Simulation summary

| crystal | symmetry | functional | result |
|---|---|---|---|
| LaPd2Sn | R-3m | HSE06 | unit cell volume (hexagonal axes) 267.7 Å³; number of formula units Z 3 |
| Si2Sn | I4/mmm | PBEsol | unit cell volume 113.3 Å³; number of formula units Z 2 |